Calculated properties

BaRhInSn (R3m) by DFT (r2SCAN) → interband ε_2 at 0.5 eV 29, interband ε_2 at 0.75 eV 31, interband ε_2 at 1 eV 22, interband ε_2 at 1.25 eV 13, interband ε_2 at 1.5 eV 12, interband ε_2 at 2 eV 11